Calculated properties

AgScNpSe4 in Imma was studied in r2SCAN+rVV10 shifted to the HSE06 gap, where its RI at 589 nm (along a) equals 3.15, its real part of the refractive index for E ∥ b at 589 nm equals 3.35 and its refractive index n_c at 589 nm equals 3.35.

C18H24K2O8S2 in P-1 was studied in r2SCAN+rVV10 shifted to the HSE06 gap, where its refractive index (589 nm, 58° from c) equals 1.57, its refractive index at 589 nm in a direction 33° from the a axis equals 1.75 and its refractive index (589 nm, 32° from c) equals 1.80.

C12H22Si2 in P21/c was studied in r2SCAN+rVV10 shifted to the HSE06 gap, where its real part of the refractive index for E ∥ b at 589 nm equals 1.67, its refractive index (589 nm, 9° from c) equals 1.67 and its RI at 589 nm (almost normal to the bc plane) equals 1.72.

Within r2SCAN+U+rVV10 shifted to the HSE06 gap, CuFeBr4 in C2221 is found to have a RI at 589 nm (along a) of 3.05, a real part of the refractive index for E ∥ b at 589 nm of 3.05 and a refractive index n_c at 589 nm of 3.09.